Computed values

Calculations on Hf3TiAu6 (space group Amm2) with r²SCAN (remark: another spin order may be lower) yield a magnetic moment of 1.71 μB per formula unit.
Calculations on MoRuZr₂ (space group Fm3̄m, No. 225) with r²SCAN yield a magnetic moment per formula unit of 0.00 μB.
Calculations on Mn₂PtW (space group P4/mmm, No. 123) with HSE06 (remark: another spin order may be lower) yield a magnetic moment of 4.46 μB per formula unit.
With r²SCAN+rVV10, we obtain for stannite CdCu₂S₄Sn (space group I4̄2m, No. 121) a net moment per formula unit of 0.00 μB.
With HSE06, we obtain for CuO₄Pr₂ (space group I4/mmm, No. 139) (remark: other calculations of this phase find no net moment) a total magnetic moment per formula unit of 3.74 μB.
With r²SCAN, we obtain for YTaC2 (space group Pnma) a net magnetic moment of 0.00 μB/formula unit.
Calculations on BaO₄SiSr (space group P2₁/m, No. 11) with r²SCAN yield a magnetic moment of 0.00 μB per formula unit.
With r²SCAN+rVV10, we obtain for GeSe (space group Cmcm) a net magnetic moment of 0.00 μB per formula unit.
Calculations on ScHf2Si2 (space group P4/mbm) with r²SCAN yield a net magnetic moment of 0.70 μB per formula unit.
With r²SCAN, we obtain for AsBi₃Se₃ (space group R3m, No. 160) a net magnetic moment of 0.00 μB per formula unit.
With HSEsol, we obtain for AuI₃Rb (space group I4/mmm, No. 139) a magnetic moment of 0.00 μB per formula unit.
Calculations on Lu₂MoO₆ (space group C2/c, No. 15) with HSEsol yield a net magnetic moment of 0.00 μB/formula unit.
With r²SCAN, we obtain for Al₈Fe₄Y (space group I4/mmm, No. 139) a magnetic moment of 7.06 μB/formula unit.
Calculations on HfMoS2Te2 (space group P-3m1) with rVV10 (remark: other calculations of this phase find no net moment) yield a net magnetic moment of 2.15 μB per formula unit.
Calculations on N₅Sc₄Ti (space group I4/m, No. 87) with r²SCAN yield a net magnetic moment of 0.00 μB/formula unit.
Calculations on As₄Mo₄Tc (space group I4/m, No. 87) with r²SCAN+rVV10 yield a magnetic moment per formula unit of 0.00 μB.
Calculations on BaCoSO (space group Cmcm) with WC (remark: other calculations of this phase find no net moment) yield a net moment of 2.99 μB/formula unit.
Calculations on Ba2VF6 (space group I4/mmm) with r²SCAN+U yield a magnetic moment of 0.00 μB per formula unit.
With r²SCAN+U, we obtain for F₁₂K₄Mg₃Mn (space group Im3̄m, No. 229) a total spin moment of 5.0 μB/formula unit.
With r²SCAN, we obtain for TiS (space group P63/mmc) a total magnetic moment of 0.00 μB/formula unit.
With r²SCAN, we obtain for MnNa₃Rh₂Se₆ (space group C2/m, No. 12) a total spin moment of 4.00 μB per formula unit.
With PBEsol, we obtain for MnNa₂NiO₄ (space group I4̄m2, No. 119) (remark: another spin order may be lower) a net magnetic moment of 3.28 μB per formula unit.
With HSE06, we obtain for Mn2Al3In (space group Fmmm) (remark: another spin order may be lower) a net magnetisation of 6.52 μB per formula unit.
Calculations on BMn₉ReRu₃ (space group P6₃/mmc, No. 194) with PBE (remark: another spin order may be lower) yield a magnetic moment of 27.12 μB per formula unit.